We ran r2SCAN+rVV10 and r2SCAN on ScLiCs2Cl6 (R-3m) and found that its wavenumber of the most intense infrared band is 286 cm^-1, its intensity of the strongest infrared line is 817 km/mol, its total IR intensity is 2452 km/mol and its wavenumber of the highest-lying longitudinal polar phonon is 366 cm^-1.